Computed values

LDA run on tantalum mononitride (TaN) [P-62m] finished: cell volume = 66.49 Å³, number of formula units Z = 3
r²SCAN run on Zr4Ag3AuZn4 [Imm2] finished: cell volume (Z = 2) = 424.5 Å³, volume per atom = 17.69 Å³
GGA-PBE run on MoReFeB2 [Cmmm] finished: cell volume = 206.4 Å³, number of atoms in the cell = 20
mBEEF run on GaAl2As3 [I-4m2] finished: cell volume (12 atoms) = 274.7 Å³